Q: What does PBEsol give for Cd2ZnS3 (I-4m2)?
A: The lowest optical phonon at the zone centre (negative if imaginary) is 47.66 cm⁻¹, the mean linear thermal expansion coefficient at 300 K is 4.970 10⁻⁶/K, the mean Grüneisen parameter at 300 K is 0.595, the heat capacity at constant pressure at 300 K is 138.12 J/(mol K) and the entropy at 298.15 K is 204.48 J/(mol K).

Task: estimate the PBEsol result for Li4BrCl3 (Pm-3m).
Answer: mean linear thermal expansion coefficient at 300 K 45.87 10⁻⁶/K, mean Grüneisen parameter at 300 K 2.050, heat capacity at constant pressure at 300 K 200.88 J/(mol K) and entropy at 298.15 K 251.04 J/(mol K)